DFT results

DFT (r2SCAN) predicts that CsRb2SiF7 [P4/mbm] has a formation energy per atom of -3.33 eV atom⁻¹.
DFT (r2SCAN) predicts that Cs4Rb6Cd2O7 [P-1] has a formation energy per atom of -1.16 eV atom⁻¹.
DFT (r2SCAN) gives Sc2MoC2N [Immm] a formation energy per atom of -0.88 eV atom⁻¹.
SevenNet-l3i5 (machine-learned potential) gives Na2CuO2 [I4/mmm] a formation energy per atom of -1.06 eV atom⁻¹.
PET-OMAD-S (machine-learned potential) predicts that sulvanite-type Cu3TaTe4 has a formation energy per atom of -0.20 eV atom⁻¹.
PET-OMAD-S (machine-learned potential) predicts that CdAgSb [F-43m] has a formation energy per atom of 0.01 eV atom⁻¹.
r2SCAN+U+rVV10 predicts that Mn2V4O13 [C2/m] has a formation energy per atom of -2.18 eV atom⁻¹.
r2SCAN+rVV10 predicts that BaCu4As2 [Cmmm] has a formation energy per atom of -0.43 eV atom⁻¹.
DFT (PBE) predicts that RaRh2Si2 [I4/mmm] has a formation energy per atom of -0.78 eV atom⁻¹.
r2SCAN+rVV10 predicts that YMgTl [P-62m] has a formation energy per atom of -0.46 eV atom⁻¹.
r2SCANh predicts that trirutile Bi2MgO6 has a formation energy per atom of -1.35 eV atom⁻¹.
DFT (r2SCAN) gives PbTiF6 [R-3m] a formation energy per atom of -3.28 eV atom⁻¹.